First-principles data

With r2SCAN+U, we obtain for Pu₂Br₂Cl₃ in No. 12 a normalized first moment of the occupied Cl 3p projected density of states about E_F of -5.02 eV.